Formula  Symmetry  Case  Theory  Work function [eV]
monoclinic AlMnTe4  P2/m  nanosheet, 1 layer  rev-vdW-DF2+SOC  5.29
NdNi4Si  Cmmm  (010) surface, ending in NdSi over Ni  r2SCAN meta-GGA  3.04
triclinic Al2Mn3Si3(001) surface  P-1  top layer half a plane of Si, then Mn  r2SCAN meta-GGA  4.18
rhombohedral Zr3O(11-26) surface  R32  top layer O, then 3 Zr  r2SCAN meta-GGA  3.58